NaCa2Si3O8(OH) (space group P-1), Li on Ca's site, site 2i at 0.36 0.42 0.15, in the growth that favours it most by r2SCAN with HSE06 band edges (remark: further charges may be stable) → formation energy with Fermi level in mid gap 0.31 eV
HgC2NH2I2 (space group P-1) by HSE → theoretical band gap 3.33 eV
Tl2NbBr6 (space group P21/c) by r2SCAN+rVV10 → electron mass (along b) 1.1 m_e, electron mass (at 12° from a) 1.3 m_e, electron mass (at 12° from the normal to the ab plane) 5.4 m_e
Ba3ZrTi2O9 (space group P-3m1), electrons by HSE06+SOC → Seebeck coefficient at 300 K (doping 1e+18 per cm³) -599 μV/K, Seebeck coefficient at 300 K (doping 1e+19 per cm³) -402 μV/K, Seebeck coefficient at 300 K (doping 1e+20 per cm³) -215 μV/K, Seebeck coefficient at 300 K (doping 1e+21 per cm³) -79 μV/K
La4RuAg3 (space group P4/mmm) by r²SCAN → formation energy -0.24 eV/atom
NiCu7 (space group Fm-3m) by r²SCAN → density 9.27 g/cm³, energy above competing phases 6 meV/atom, cohesive energy 3.98 eV/atom, states at Fermi level 0.30 per eV per atom
zinc-blende AlAs (space group F-43m), vacancy of Al next to interstitial H by HSE (remark: v_Al–H_i can rearrange into a lower defect; v_Al can rearrange into a lower defect) → binding energy (positive if they attract) (Fermi level at mid-gap) 2.28 eV, binding energy (positive if they attract) (Fermi level at the conduction band's bottom) 0.53 eV, binding energy (positive if they attract) (between neutral defects) 2.77 eV
Ca3Al2Si3O12 (space group Ia-3d) by r2SCAN0 → elastic constant C33 343 GPa, elastic constant C44 110 GPa, elastic constant C66 110 GPa [measured: C44 = 102.9 GPa (grossular garnet, single crystal, 300 K)]
CrMnIr2 (space group P4/mmm) by r²SCAN (remark: metallic, and in good metals electrons carry most of the heat) → electronic thermal conductivity by Wiedemann Franz at 300 K (PBEsol) 52 W/(m K), bulk over shear modulus 1.54, longitudinal sound speed 5.30 km/s, transverse sound speed 3.13 km/s, mean sound speed 3.47 km/s, Debye temperature 433 K, minimum lattice thermal conductivity 1.1 W/(m K)
ZrRhZnIn (space group F-43m), (1 1 0) surface, film 9.1 angstroms in thickness by r2SCAN+SOC → theoretical band gap 0.00 eV
Pd3AuSb6Te2 (space group R-3) by r²SCAN → states at the Fermi level per eV per atom of its element (Pd 4d) 0.32, states at the Fermi level per eV per atom of its element (Au 5d) 0.14, states at the Fermi level per eV per atom of its element (Sb 5s) 0.070, states at the Fermi level per eV per atom of its element (Sb 5p) 0.39, states at the Fermi level per eV per atom of its element (Te 5s) 0.054, states at the Fermi level per eV per atom of its element (Te 5p) 0.66
Mg(ClO4)2 (space group P2_1/c) by r²SCAN → mean phonon frequency (Mg) 292 cm-1, mean phonon frequency (Cl) 671 cm-1, mean phonon frequency (O) 503 cm-1
WMo3Te2Se2S4 (space group P3m1), at 300 kelvin by r2SCAN+rVV10 → cubic forces at classical thermal displacements percent of harmonic 12, four phonon percent of heat carrying phonons scattering 3, tunnelling percent of conductivity 0.00
Na8SnSb4 (space group Fd-3m), at 300 kelvin by r2SCAN+rVV10 → frequency below which heat is carried in 100 nm grains (50%) 28 cm-1, frequency below which heat is carried in 100 nm grains (90%) 90 cm-1
TiPd7 (space group I4/mmm) by r²SCAN → elastic constant (C11) 234 GPa, elastic constant (C12) 166 GPa, elastic constant (C13) 160 GPa, elastic constant (C33) 246 GPa, elastic constant (C44) 94.8 GPa, elastic constant (C66) 104 GPa
NbPdAl (space group I4mm) by r²SCAN → unscreened plasma energy of free electrons 4.23 eV, least unscreened plasma energy over polarisations 3.65 eV, lowest plasmon 16.77 eV, interband onset 0.33 eV, sunlight absorbed by an opaque piece 44 %, daylight through a 10 nm film 21 %
dimorphite (As4S3) (space group Pnma) by r2SCAN+D4 → bulk modulus 10 GPa [measured: bulk modulus = 17 GPa (β, 298 K, isothermal)]
amorphous Ga89Sn11 oxide by r2SCAN+rVV10 (remark: a learned potential made the glass; this method failed its lab check; its conductivities tend to be low) → Allen-Feldman thermal conductivity (600 K) 1.03 W/(m K)
Ni3Ir (space group Cmmm) by r²SCAN (remark: metallic, and in good metals electrons carry most of the heat) → bulk over shear modulus 2.04, longitudinal sound speed 5.58 km/s, transverse sound speed 3.04 km/s, mean sound speed 3.39 km/s, Debye temperature 444 K, minimum lattice thermal conductivity 1.3 W/(m K)
K3ErSi3O8(OH)2 (space group Pnma), interstitial Si, in the growth that favours it most by r2SCAN with HSE06 band edges (remark: further charges may be stable) → formation energy with Fermi level at valence band top (charge +2) 0.93 eV, formation energy with Fermi level at valence band top (charge +1) 4.53 eV, formation energy with Fermi level at valence band top (charge 0) 9.59 eV
TaCuIrAl (space group Pmmm) by GGA-PBEsol → density of states within about 0.2 eV of the Fermi level 0.541 states/eV per atom, mean Fermi velocity 5.366 10⁵ m/s
Ru2AuGa3 (space group P4/mmm) by r²SCAN → states at the Fermi level 0.26 per eV per atom
SrCaTeSe (space group R3m), Li on Sr's site by r2SCAN+rVV10 with HSE06 band edges (remark: further charges may be stable) → unpaired electrons (charge 0) 1, unpaired electrons (charge -1) 0.00
Ba3SrTa2O9 (space group P-3m1) by r²SCAN → lowest optical phonon at the zone centre (negative if imaginary) -89.30 cm⁻¹
Fd-3m ScNi2(100) on I4/mcm V5Si3(100) by r2SCAN+rVV10 → work of separation 4.59 J/m², shortest distance across 2.25 Å, contact potential -1.07 eV
TbFe6Ge6 (space group Cmcm) by r²SCAN → electrons per atom (filled shells, Ge 4p) 2.9, band centre from the Fermi level (filled shells, Ge 4p) -4.07 eV
Y2Ni2In (space group Cmmm) by r²SCAN → plasma energy 4.4 eV, root mean square Fermi speed 0.54 ×10⁶ m/s, coupling weighted logarithmic mean phonon energy 14 meV, coupling weighted root mean square phonon energy 16 meV, lambda times mean square phonon energy 68 meV², phonon energy below which half of lambda lies 15 meV
IrRhZnAl (space group F-43m), under biaxial strain of -0.8% in the (110) plane by r²SCAN → lowest optical phonon at the zone centre (negative if imaginary) 180.8 cm⁻¹
Ta2S (space group Pbcm) by r²SCAN → interband ε2 (0.5 eV) 36, interband ε2 (0.75 eV) 37, interband ε2 (1 eV) 29, interband ε2 (1.25 eV) 25, interband ε2 (1.5 eV) 26, interband ε2 (2 eV) 24
rock-salt PbTe (space group Fm-3m), Te-on-Pb antisite, optimal growth conditions for forming the defect by r2SCAN+rVV10 with HSE06 band edges (remark: further charges may be stable) → formation energy with Fermi level at valence band top (charge +2) 0.04 eV, formation energy with Fermi level at valence band top (charge +1) 0.56 eV, formation energy with Fermi level at valence band top (charge 0) 1.30 eV, formation energy with Fermi level at valence band top (charge -1) 1.99 eV, formation energy with Fermi level at valence band top (charge -2) 2.54 eV
TiMnIr2 (space group P4/mmm) by r²SCAN → magnetic moment 0.00 μB/atom
NbCoRhPd (space group Pmmm) by r²SCAN → quadrupole coupling size (Pd) 46.0 MHz, highest NQR line (Pd) 13.1 MHz